DFT results

* rhombohedral Mg3Si9B36C (#160): HSE06 calculated band gap 1.64 eV
* Ni6Zn5Ga (P2/m): r2SCAN (remark: metallic, and in good metals electrons carry most of the heat) bulk over shear modulus 2.36, longitudinal sound speed 5.49 km/s, transverse sound speed 2.86 km/s, mean sound speed 3.20 km/s, Debye temperature 420 K, minimum lattice thermal conductivity 1.2 W/(m K)
* triclinic Mg4TiSnO8 (#2), -1.5% biaxial strain in the (001) plane: HSE06+BSE binding energy of the lowest direct exciton 1.302 eV, energy of the lowest bright exciton 3.511 eV, refractive index at 589 nm with excitons 1.994
* In2Bi (P63/mmc), (11-20) surface: RPBE surface energy 0.18 J/m²